{"compound": "CsLiPdO₂", "space_group": "C2/m", "method": "DFT (PBEsol)", "lowest optical phonon at the zone centre (negative if imaginary) [cm⁻¹]": -28.64}
{"compound": "Ti₃GeO₈", "space_group": "C222", "system": "Ge interstitial (Geᵢ)", "method": "r2SCAN with HSE06 band edges", "remark": "further charges may be stable", "transition level above valence band (+4/+3) [eV]": 3.44, "transition level above valence band (+3/+2) [eV]": 3.44}